tetragonal MnPt₄(1 2 1) (I4/m)
functional: RPBE
Ead of H using RPBE: -0.40 eV
Ead of S using RPBE: -1.315 eV
DFT-RPBE ΔΔE_ads(H − S): 0.91 eV